Simulation summary

Formula & Space group & Case & Theory & Result \\
\hline
orthorhombic Zr$_4$RhSi & Cmmm, #65 & spin-orbit: if heavy & r²SCAN & resistivity at 300 K of a square wire 8 nm wide in r2SCAN, with any correction for spin-orbit coupling 110.9 μΩ cm \\
monoclinic BaBiO$_3$ & C2/m, #12 & under biaxial strain of +1.5% in the (001) plane & r²SCAN & theoretical band gap 0.23 eV \\